Simulation summary

According to a calculation of effective masses (r²SCAN on HSE06's structure, without spin-orbit coupling), orthorhombic Ti3GeO8 (#21) has a mean hole effective mass mh* of 3.27 m0, a smallest principal effective mass of holes of 2.94 m0, a highest hole effective mass in any crystal direction of 3.49 m0, a hole density-of-states effective mass of 5.75 m0, a vertical energy spacing from the valence band edge to the next band below of 0.21 eV and a minimum splitting between the top two valence bands near the VBM of 0.08 eV.
According to r²SCAN+rVV10, without spin-orbit coupling, averaged at 300 K, over all directions, tetragonal Cs2Rb3Na2Ag8V5O20 (#121) has a mean hole effective mass mh* of 3.87 m0.
At the r²SCAN+rVV10, without spin-orbit coupling, averaged at 300 K, over all directions level, hexagonal NaAgSc2O4 (#194) shows a mean hole effective mass mh* of 2.82 m0.
According to r²SCAN, averaged at 300 K, over all directions, double perovskite Sr2AlSbO6 has a mean hole effective mass mh* of 1.71 m0.
At the r²SCAN, averaged at 300 K, over all directions level, monoclinic TbCl2F (#15) shows a mean hole effective mass mh* of 2.07 m0.